When Pnma Ru2Si(001) on I4/mmm ZrAl3(001) is calculated with r2SCAN+rVV10, the work of separation is 3.75 J/m², the shortest distance across is 2.36 Å and the contact potential is 0.416 eV.
We ran r2SCAN+rVV10 on a Bi (0001)/BaO (001) stack (remark: this method failed a lab check: a work of adhesion's change between two substrates) and found that its work of separation is 0.41 J/m², its work of adhesion (at most twice the metal's surface energy) is 0.41 J/m² and its contact angle is 71 degrees.
We ran r2SCAN+rVV10 on B2 HoHg (110)/rhombohedral CdCN2 (01-12) (remark: this method failed a lab check: work of separation) and found that its work of separation is 1.93 J/m².
We ran r2SCAN+rVV10 on orthorhombic perovskite SrNbO3 (010)/monoclinic CuAl (001) and found that its work of separation is 2.22 J/m², its shortest distance across is 1.91 Å and its contact potential is -2.00 eV.
When I41/amd TbPO4(110) on R-3 CaSnF6(11-20) is calculated with r2SCAN+rVV10, the work of separation is 0.97 J/m², the shortest distance across is 2.02 Å and the interface dipole is 0.51 eV.
We ran r2SCAN+rVV10 on an Ir (001)/WO3 (001) stack (remark: this method failed a lab check: a work of adhesion's change between two substrates) and found that its work of separation is 0.860 J/m², its work of adhesion (at most twice the metal's surface energy) is 0.857 J/m² and its contact angle is 139 degrees.
When eulytine-type Bi4Ge3O12 (110)/SiC (110) [F-43m] is calculated with r2SCAN+rVV10, the work of separation is 2.37 J/m², the shortest distance across is 1.62 Å and the interface dipole is -0.246 eV.
We ran r2SCAN+rVV10 on antifluorite K2Te (111)/orthorhombic CaSO4 (010) and found that its work of separation is 0.249 J/m², its shortest distance across is 2.58 Å and its interface dipole is -0.572 eV.
When a TiN (001)/Al-terminated Nb2AlC (0001) stack is calculated with r2SCAN+rVV10, the work of separation is 1.81 J/m², the work of adhesion (at most twice the metal's surface energy) is 1.81 J/m², the contact angle is 89 degrees and the spacing is 2.11 Å.
We ran r2SCAN+rVV10 on body-centered cubic Ta (110)/orthorhombic AlInN2 (100) [wurtzite (11-20)], lattice match 2 (remark: this method failed a lab check: work of separation) and found that its work of separation is 3.39 J/m².
When cation-ordered rock-salt Li3NbO4 (100)/tetragonal Ba2SnO4 (001) is calculated with r2SCAN+rVV10, the work of separation is 0.949 J/m², the shortest distance across is 1.90 Å and the interface dipole is 1.49 eV.
When Al(111) on BaF2(111) (fluorite structure) is calculated with r2SCAN+rVV10 (remark: this method failed a lab check: a work of adhesion's change between two substrates), the work of separation is 0.47 J/m², the work of adhesion (at most twice the metal's surface energy) is 0.47 J/m² and the contact angle is 123 degrees.
When tetragonal SnO2 (110)/cubic Si (110) is calculated with r2SCAN+rVV10, the work of separation is 2.57 J/m², the shortest distance across is 1.69 Å and the interface dipole is 0.864 eV.
When Pnnm RuP2(010) on P21 HfZrO4(102) [ferroelectric hafnia (210)] is calculated with r2SCAN+rVV10, the work of separation is 1.25 J/m², the shortest distance across is 2.27 Å and the interface dipole is 0.258 eV.
We ran r2SCAN+rVV10 on fcc Co (111)/hexagonal BN (0001), lattice match 2 (remark: this method failed a lab check: work of separation) and found that its work of separation is 0.434 J/m².
When body-centered cubic Ta (100)/orthorhombic NiSi (011) is calculated with r2SCAN+rVV10, the work of separation is 4.53 J/m², the shortest distance across is 2.49 Å and the contact potential is -0.895 eV.
When tetragonal Pt3Ge (112)/trigonal MgO2H2 (0001), lattice match 2 is calculated with r2SCAN+rVV10 (remark: this method failed a lab check: work of separation), the work of separation is 0.615 J/m².
When a Ca (111)/VC (001) stack is calculated with r2SCAN+rVV10, the work of separation is 1.89 J/m², the work of adhesion (at most twice the metal's surface energy) is 1.12 J/m², the contact angle is 0 degrees and the spacing is 2.27 Å.
When pyrite CuS2 (110)/cubic Sc2O3 (110) is calculated with r2SCAN+rVV10 (remark: this method failed a lab check: work of separation), the work of separation is 0.637 J/m².
When a Cd (0001)/Si-terminated CoSi (111) stack is calculated with r2SCAN+rVV10, the work of separation is 1.85 J/m², the work of adhesion (at most twice the metal's surface energy) is 0.92 J/m², the contact angle is 0 degrees and the spacing is 1.71 Å.
When monoclinic Gd3BiO3 (001)/trigonal ZrSe2 (0001) is calculated with r2SCAN+rVV10, the work of separation is 1.21 J/m² and the shortest distance across is 2.93 Å.
We ran r2SCAN+rVV10 on Pm-3n V3Ge(100) on Pm-3n Mo3Ga(100) and found that its work of separation is 6.05 J/m², its shortest distance across is 2.36 Å and its contact potential is 0.21 eV.
When a W (110)/NaTaO3 (120) stack is calculated with r2SCAN+rVV10 (remark: this method failed a lab check: a work of adhesion's change between two substrates), the work of separation is 1.64 J/m², the work of adhesion (at most twice the metal's surface energy) is 1.64 J/m² and the contact angle is 125 degrees.
We ran r2SCAN+rVV10 on orthorhombic AgCu2PS4 (110)/tetragonal SnO2 (100) and found that its work of separation is 0.377 J/m², its shortest distance across is 2.12 Å and its interface dipole is -0.845 eV.
We ran r2SCAN+rVV10 on CsCl-type TiTc (110)/cubic Nb3Pt (110) and found that its work of separation is 4.79 J/m², its shortest distance across is 2.44 Å and its contact potential is -0.114 eV.
When orthorhombic Pd3B (010)/orthorhombic ZnAs (001), lattice match 2 is calculated with r2SCAN+rVV10 (remark: this method failed a lab check: work of separation), the work of separation is 1.97 J/m².
We ran r2SCAN+rVV10 on tetragonal ZrAl3 (101)/tetragonal AlInP2 (112) [zincblende (110)], lattice match 3 (remark: this method failed a lab check: work of separation) and found that its work of separation is 1.84 J/m².
When a CoAl (110)/Hf-terminated SrHfO3 (010) stack is calculated with r2SCAN+rVV10 (remark: this method failed a lab check: a work of adhesion's change between two substrates), the work of separation is 1.30 J/m², the work of adhesion (at most twice the metal's surface energy) is 1.30 J/m² and the contact angle is 121 degrees.
When Cu3Au-type NbIr3 (100)/hexagonal InN (10-10) is calculated with r2SCAN+rVV10 (remark: this method failed a lab check: work of separation), the work of separation is 3.21 J/m².
When cubic ScPt3 (100)/hexagonal NiSb (10-11) is calculated with r2SCAN+rVV10, the work of separation is 3.39 J/m², the shortest distance across is 2.52 Å and the contact potential is 0.82 eV.
We ran r2SCAN+rVV10 on NaCl-type KI (100)/tetragonal Zr3GeO8 (001) and found that its work of separation is 0.397 J/m², its shortest distance across is 2.96 Å and its interface dipole is -1.00 eV.
When cubic SrO (100)/polar orthorhombic ZrO2 (100) is calculated with r2SCAN+rVV10, the work of separation is 1.31 J/m², the shortest distance across is 2.18 Å and the interface dipole is -3.01 eV.